{"compound": "MgBi2ZrO6", "space_group": "R-3", "method": "optB88-vdW", "unit cell volume (hexagonal axes, 30 atoms) [Å³]": 411.8}
{"compound": "C15 Laves phase CeIr2", "method": "rVV10", "unit cell volume [Å³]": 458.6, "number of formula units Z": 8}